Computed values

VPdGe (Pnma), double counting: fixed, bands: pbesol, kelvin: 600 by PBEsol+DMFT at 600 K with a fixed double counting → smaller of the magnetic-ion shares of the valence and conduction band edge states in DMFT, taken as 0 when no gap exists or a wide band sets it 0.00 %
HfTiMn2 (Fm-3m), double counting: fixed, bands: pbesol, kelvin: 600 by PBEsol+DMFT at 600 K with a fixed double counting → smaller of the magnetic-ion shares of the valence and conduction band edge states in DMFT, taken as 0 when no gap exists or a wide band sets it 0.00 %
LaCo4Ru (Cmmm), double counting: fixed, bands: r2scan, kelvin: 600 by r2SCAN+DMFT at 600 K with a fixed double counting → smaller of the magnetic-ion shares of the valence and conduction band edge states in DMFT, taken as 0 when no gap exists or a wide band sets it 0.00 %
La2FeNiSi2 (P-4m2), double counting: fixed, kelvin: 600 by PBEsol+DMFT at 600 K with a fixed double counting → smaller of the magnetic-ion shares of the valence and conduction band edge states in DMFT, taken as 0 when no gap exists or a wide band sets it 0.00 %
Sc6V6C2NH (Ima2), double counting: fixed, bands: pbesol, kelvin: 600 by PBEsol+DMFT at 600 K with a fixed double counting → smaller of the magnetic-ion shares of the valence and conduction band edge states in DMFT, taken as 0 when no gap exists or a wide band sets it 0.00 %
Ni3Pd5Ag (I4mm), double counting: fixed, bands: r2scan, kelvin: 600 by r2SCAN+DMFT at 600 K with a fixed double counting → smaller of the magnetic-ion shares of the valence and conduction band edge states in DMFT, taken as 0 when no gap exists or a wide band sets it 0.00 %
VNi8Si2 (Immm), double counting: fixed, bands: pbesol, kelvin: 600 by PBEsol+DMFT at 600 K with a fixed double counting → smaller of the magnetic-ion shares of the valence and conduction band edge states in DMFT, taken as 0 when no gap exists or a wide band sets it 0.00 %
LiTi2Fe2Rh4Sn3 (I4/mmm), double counting: fixed, bands: pbesol, kelvin: 600 by PBEsol+DMFT at 600 K with a fixed double counting → smaller of the magnetic-ion shares of the valence and conduction band edge states in DMFT, taken as 0 when no gap exists or a wide band sets it 0.00 %
Nb2SiC (P63/mmc) by PBEsol+DMFT at 600 K with a fixed double counting → smaller of the magnetic-ion shares of the valence and conduction band edge states in DMFT, taken as 0 when no gap exists or a wide band sets it 0.00 %
Ca2MnAl3 (P63/mmc), double counting: fixed, bands: pbesol, kelvin: 600 by PBEsol+DMFT at 600 K with a fixed double counting → smaller of the magnetic-ion shares of the valence and conduction band edge states in DMFT, taken as 0 when no gap exists or a wide band sets it 0.00 %, DMFT lasting moment m averaged over the Mn sites 3.24 μB
Zr3Cr2Ga6 (Pmmn), j: 0.35, double counting: fixed, bands: pbesol, kelvin: 600 by PBEsol+DMFT at 600 K with J = 0.35 eV and a fixed double counting → smaller of the magnetic-ion shares of the valence and conduction band edge states in DMFT, taken as 0 when no gap exists or a wide band sets it 0.00 %
Na2Cu5Si4O14 (P-1) by PBEsol+DMFT at 600 K → smaller of the magnetic-ion shares of the valence and conduction band edge states in DMFT, taken as 0 when no gap exists or a wide band sets it 46 %
CoTi2S4 (C2/m) by r2SCAN+DMFT at 600 K with a fixed double counting → smaller of the magnetic-ion shares of the valence and conduction band edge states in DMFT, taken as 0 when no gap exists or a wide band sets it 0.00 %
Nb3Mo (Fm-3m) by PBEsol+DMFT at 600 K with a fixed double counting → smaller of the magnetic-ion shares of the valence and conduction band edge states in DMFT, taken as 0 when no gap exists or a wide band sets it 0.00 %
MnRu2Al3 (P-3m1), double counting: fixed, bands: r2scan, kelvin: 600 by r2SCAN+DMFT at 600 K with a fixed double counting → smaller of the magnetic-ion shares of the valence and conduction band edge states in DMFT, taken as 0 when no gap exists or a wide band sets it 0.00 %
Ba3FeSbO7 (I4mm) by PBEsol+DMFT at 600 K → smaller of the magnetic-ion shares of the valence and conduction band edge states in DMFT, taken as 0 when no gap exists or a wide band sets it 0.00 %
CrTi2N3 (Immm), double counting: following, bands: r2scan, kelvin: 600 by r2SCAN+DMFT at 600 K → smaller of the magnetic-ion shares of the valence and conduction band edge states in DMFT, taken as 0 when no gap exists or a wide band sets it 0.00 %
ThFe2Ge2 (I4/mmm), double counting: fixed, bands: r2scan, kelvin: 600 by r2SCAN+DMFT at 600 K with a fixed double counting → smaller of the magnetic-ion shares of the valence and conduction band edge states in DMFT, taken as 0 when no gap exists or a wide band sets it 0.00 %
Na3FeSc2Ir2O9 (P-6m2), double counting: following, kelvin: 600 by r2SCAN+DMFT at 600 K → smaller of the magnetic-ion shares of the valence and conduction band edge states in DMFT, taken as 0 when no gap exists or a wide band sets it 0.00 %
V6MnSn (Pm-3), double counting: fixed, bands: r2scan, kelvin: 600 by r2SCAN+DMFT at 600 K with a fixed double counting → smaller of the magnetic-ion shares of the valence and conduction band edge states in DMFT, taken as 0 when no gap exists or a wide band sets it 0.00 %
SrTcO3 (Pm-3m), u: 3.3, double counting: following, bands: pbesol, kelvin: 600 by PBEsol+DMFT at 600 K with U = 3.3 eV → smaller of the magnetic-ion shares of the valence and conduction band edge states in DMFT, taken as 0 when no gap exists or a wide band sets it 70 %
Ti5Ga3O (P63/mcm) by PBEsol+DMFT at 600 K with a fixed double counting → smaller of the magnetic-ion shares of the valence and conduction band edge states in DMFT, taken as 0 when no gap exists or a wide band sets it 0.00 %
KSrRhNbO6 (Fdd2), double counting: following, bands: pbesol, kelvin: 600 by PBEsol+DMFT at 600 K → smaller of the magnetic-ion shares of the valence and conduction band edge states in DMFT, taken as 0 when no gap exists or a wide band sets it 0.00 %
Co2Pd2Zn9 (I-43m), double counting: fixed, bands: r2scan, kelvin: 600 by r2SCAN+DMFT at 600 K with a fixed double counting → smaller of the magnetic-ion shares of the valence and conduction band edge states in DMFT, taken as 0 when no gap exists or a wide band sets it 0.00 %
HfCoGe (Pnma) by PBEsol+DMFT at 600 K with a fixed double counting → smaller of the magnetic-ion shares of the valence and conduction band edge states in DMFT, taken as 0 when no gap exists or a wide band sets it 0.00 %, DMFT lasting moment m averaged over the Co sites 0.28 μB
CaNi2P4 (Fddd), u: 8.5, double counting: fixed, bands: r2scan, kelvin: 600 by r2SCAN+DMFT at 600 K with U = 8.5 eV and a fixed double counting → smaller of the magnetic-ion shares of the valence and conduction band edge states in DMFT, taken as 0 when no gap exists or a wide band sets it 0.00 %
Ni3Zn4 (P63/m) by PBEsol+DMFT at 600 K with a fixed double counting → smaller of the magnetic-ion shares of the valence and conduction band edge states in DMFT, taken as 0 when no gap exists or a wide band sets it 0.00 %
Co3Ni (P63/mmc) by PBEsol+DMFT at 600 K with a fixed double counting → smaller of the magnetic-ion shares of the valence and conduction band edge states in DMFT, taken as 0 when no gap exists or a wide band sets it 0.00 %
Fe6CoSi (P4/mmm) by r2SCAN+DMFT at 600 K with a fixed double counting → smaller of the magnetic-ion shares of the valence and conduction band edge states in DMFT, taken as 0 when no gap exists or a wide band sets it 0.00 %, DMFT lasting moment m averaged over the Fe sites 1.45 μB